| Formula | Symmetry | Case | Functional | Remark | Result |
|---|---|---|---|---|---|
| glassy Fe72B28 | - | - | r²SCAN | a learned potential made the glass | harmonic lattice specific heat C_V at 500 K 0.536 J/(g K); harmonic lattice specific heat C_V at 600 K 0.548 J/(g K) |
| YSc2Pd4Ga | R-3m | - | r²SCAN | - | density of states at the Fermi level 0.55 per eV per atom |
| Hf2Co2Au | P4/mbm | - | HSE03 | - | N(E) within ~0.2 eV of E_F 0.673 states/eV per atom |
| MgZr2O5 | Cmcm | - | PET-MAD-S 1.6 (machine-learned potential) | - | lowest zone-center optical phonon frequency (negative if imaginary) 85.44 cm-1; mean phonon thermal conductivity κ_ph at a temperature of 300 K 9.395 W/(m·K); average κ_L at 300 K (isotopically pure) 9.476 W/(m·K) |
| CeVO3 (cerium(III) vanadium(III) oxide) | P21/c | - | r²SCAN+U and PBEsol+U | - | ε_s 24.4 |
| C2H5LiS | P21/c | - | HSE06 | - | calculated smallest valence-to-conduction band separation at the same k-point 4.65 eV; calculated band gap including spin-orbit coupling 4.48 eV |
| Cs2NpO2Cl4 (cesium neptunyl(VI) tetrachloride) | C2/m | - | HSE06 | - | calculated smallest valence-to-conduction band separation at the same k-point 3.48 eV |
| TiCuAgZn | F-43m | - | r²SCAN | - | 3d-projected electron count per Ti site in the occupied bands 3.2; occupied Ti 3d band centre relative to E_F -1.65 eV; 3d-projected electron count per Cu site in the occupied bands 9.7; occupied Cu 3d band centre relative to E_F -3.20 eV; 4d-projected electron count per Ag site in the occupied bands 9.7; occupied Ag 4d band centre relative to E_F -5.68 eV |
| La4PCl5 | C2/m | - | r²SCAN+rVV10 | - | principal component of the electric field gradient at the phosphorus site 0.80 ×10²¹ V/m²; P quadrupolar asymmetry parameter η_Q 0.51 |
| Sr3Pt2Al2 | Pbcm | - | r²SCAN | - | E_f -0.78 eV per atom |
| Ti8TaNb2 | C2/m | - | r²SCAN | - | Ti 3d partial density of states at the Fermi level per eV per Ti atom 1.07; Ta 5d partial density of states at the Fermi level per eV per Ta atom 0.77; Nb 4d partial density of states at the Fermi level per eV per Nb atom 0.83 |
| glassy Zr39Cu33Ti28 | - | - | r²SCAN | a learned potential made the glass | ρ 6.567 g/cm^3; mean coordination number ⟨r⟩ 12.31; bond length (mean) 2.928 Å; formation energy per atom 0.018 eV per atom |
| Rh2Cu3 | I4/mmm | pressure: 4 GPa | HISS | doubtful: it relaxed to a cell whose proportions differ from the given one's by over 8% | mean atomic volume 12.7 Å^3/atom |
| AgInGeTe4 | I-4 | - | r²SCAN+rVV10 | - | ω_max 234 cm-1; highest LO phonon frequency at Γ 234 cm-1; average phonon frequency 112 cm-1; equivalent Debye temperature for the first phonon frequency moment 215 K; widest gap in the phonon density of states 40 cm-1; E_ZPE 20.8 meV/atom |
| CsGdHgTe3 | Cmcm | - | r²SCAN+rVV10 | - | site magnetic moment (max.) 7.02 Bohr magnetons; saturation magnetization 0.00 T; FM stabilisation energy against the most favourable competing order -1 meV per magnetic atom |
| Bi2Sn5S8 | P-3m1 | - | r²SCAN+rVV10 | - | E_f -0.43 eV per atom |